With DFT (r2SCAN), we obtain for Ti3GaC (P2/m) a cell volume V of 72.10 Å³ and a number of atoms in the cell of 5. Calculations on Mg2SOCl2 (C2) with DFT (LDA) yield a unit cell volume (12 atoms) of 214.4 Å³ and a volume per atom of 17.87 Å³.